SbAt$_3$Br$_2$Cl$_6$ (#2)
functional: r²SCAN+rVV10
abs(C$_Q$) for Br: 561 MHz
maximum bromine nuclear quadrupole resonance (NQR) frequency: 281 MHz

Ag$_3$TcBr$_2$F$_6$ (#12)
functional: r2SCAN
abs(C$_Q$) for Br: 148 MHz
maximum bromine nuclear quadrupole resonance (NQR) frequency: 82.1 MHz

MgAu2In (P2/m)
functional: r2SCAN
abs(C$_Q$) for In: 120 MHz
maximum indium nuclear quadrupole resonance (NQR) frequency: 20.1 MHz

Sr$_2$Pt$_4$InSn$_3$ (#115)
functional: r2SCAN
abs(C$_Q$) for In: 35.2 MHz
maximum indium nuclear quadrupole resonance (NQR) frequency: 5.87 MHz

Na$_3$ScAl$_2$Se$_6$ (#12)
functional: r2SCAN
abs(C$_Q$) for Al: 0.247 MHz
maximum aluminum nuclear quadrupole resonance (NQR) frequency: 0.071 MHz

HfZr$_2$NbN (#123)
functional: r2SCAN
abs(C$_Q$) for Zr: 47.5 MHz
maximum zirconium nuclear quadrupole resonance (NQR) frequency: 14.3 MHz
EFG V$_{zz}$ (Nb): 1.98 ×10²¹ V/m²
EFG asymmetry parameter η at the Nb site: 0.00
abs(C$_Q$) for Nb: 15.4 MHz
maximum niobium nuclear quadrupole resonance (NQR) frequency: 2.56 MHz

CsNiO$_2$ (#12)
functional: r²SCAN+U
abs(C$_Q$) for Ni: 45.8 MHz
maximum nickel nuclear quadrupole resonance (NQR) frequency: 24.0 MHz

La7Co2Ga2 (Cmmm)
functional: r2SCAN
abs(C$_Q$) for Ga: 21.6 MHz
maximum gallium nuclear quadrupole resonance (NQR) frequency: 12.0 MHz

CsNiTc2O8 (P-1)
functional: r²SCAN+U
abs(C$_Q$) for Ni: 8.10 MHz
maximum nickel nuclear quadrupole resonance (NQR) frequency: 4.17 MHz
EFG V$_{zz}$ (Tc): 7.06 ×10²¹ V/m²
EFG asymmetry parameter η at the Tc site: 0.60
abs(C$_Q$) for Tc: 22.0 MHz
maximum technetium nuclear quadrupole resonance (NQR) frequency: 3.56 MHz

LaMg$_6$Ga$_2$ (#123)
functional: r2SCAN
abs(C$_Q$) for Ga: 11.8 MHz
maximum gallium nuclear quadrupole resonance (NQR) frequency: 5.91 MHz

C5H11IN2OS (P-1)
functional: r²SCAN+rVV10
abs(C$_Q$) for S: 31.5 MHz
maximum sulfur nuclear quadrupole resonance (NQR) frequency: 17.3 MHz
EFG V$_{zz}$ (I): 2.99 ×10²¹ V/m²
EFG asymmetry parameter η at the I site: 0.38
abs(C$_Q$) for I: 49.8 MHz
maximum iodine nuclear quadrupole resonance (NQR) frequency: 14.5 MHz

ScPd4In (C2/m)
functional: r2SCAN
abs(C$_Q$) for In: 36.8 MHz
maximum indium nuclear quadrupole resonance (NQR) frequency: 6.14 MHz

ScTiAu$_4$Ga$_2$ (#123)
functional: r2SCAN
abs(C$_Q$) for Ti: 0.675 MHz
maximum titanium nuclear quadrupole resonance (NQR) frequency: 0.145 MHz

Ca$_2$Pt$_7$AlSi$_3$ (#119)
functional: r2SCAN
abs(C$_Q$) for Al: 0.550 MHz
maximum aluminum nuclear quadrupole resonance (NQR) frequency: 0.165 MHz

LiSH (Ama2)
functional: r2SCAN
abs(C$_Q$) for H: 0.157 MHz
maximum hydrogen nuclear quadrupole resonance (NQR) frequency: 0.118 MHz
EFG V$_{zz}$ (S): 17.7 ×10²¹ V/m²
EFG asymmetry parameter η at the S site: 0.11
abs(C$_Q$) for S: 29.6 MHz
maximum sulfur nuclear quadrupole resonance (NQR) frequency: 14.8 MHz

Na2CoPt2O6 (C2/m)
functional: r²SCAN+U
abs(C$_Q$) for Co: 114 MHz
maximum cobalt nuclear quadrupole resonance (NQR) frequency: 24.3 MHz

Ni$_9$Ga$_2$S$_2$ (#119)
functional: r2SCAN
abs(C$_Q$) for S: 3.39 MHz
maximum sulfur nuclear quadrupole resonance (NQR) frequency: 1.90 MHz

Rb$_2$NbSe$_2$S (#12)
functional: r²SCAN+rVV10
abs(C$_Q$) for S: 3.79 MHz
maximum sulfur nuclear quadrupole resonance (NQR) frequency: 1.91 MHz

Ba2Ru2P2N (C2/m)
functional: r2SCAN
abs(C$_Q$) for Ru: 25.0 MHz
maximum ruthenium nuclear quadrupole resonance (NQR) frequency: 7.14 MHz
EFG V$_{zz}$ (P): -2.99 ×10²¹ V/m²
EFG asymmetry parameter η at the P site: 0.32
EFG V$_{zz}$ (N): 1.67 ×10²¹ V/m²
EFG asymmetry parameter η at the N site: 0.53

Sr2NiRh3 (R-3m)
functional: r2SCAN
abs(C$_Q$) for Ni: 6.11 MHz
maximum nickel nuclear quadrupole resonance (NQR) frequency: 3.06 MHz
EFG V$_{zz}$ (Rh): -4.08 ×10²¹ V/m²
EFG asymmetry parameter η at the Rh site: 0.43

TaVMn$_2$Ir$_2$Al$_2$ (#115)
functional: r2SCAN
abs(C$_Q$) for V: 0.107 MHz
maximum vanadium nuclear quadrupole resonance (NQR) frequency: 0.023 MHz
EFG V$_{zz}$ (Mn): -0.84 ×10²¹ V/m²
EFG asymmetry parameter η at the Mn site: 0.96
abs(C$_Q$) for Mn: 6.70 MHz
maximum manganese nuclear quadrupole resonance (NQR) frequency: 1.78 MHz

Cs$_2$Hg$_3$Ti$_2$S$_8$ (#2)
functional: r²SCAN+rVV10
abs(C$_Q$) for Ti: 7.54 MHz
maximum titanium nuclear quadrupole resonance (NQR) frequency: 1.52 MHz

LaThN$_2$ (#166)
functional: r2SCAN
abs(C$_Q$) for Th: 1479 MHz
maximum thorium nuclear quadrupole resonance (NQR) frequency: 444 MHz
EFG V$_{zz}$ (N): 0.23 ×10²¹ V/m²
EFG asymmetry parameter η at the N site: 0.00
abs(C$_Q$) for N: 0.116 MHz
maximum nitrogen nuclear quadrupole resonance (NQR) frequency: 0.087 MHz

BaNi$_5$As$_2$ (#71)
functional: r2SCAN
abs(C$_Q$) for As: 50.5 MHz
maximum arsenic nuclear quadrupole resonance (NQR) frequency: 26.8 MHz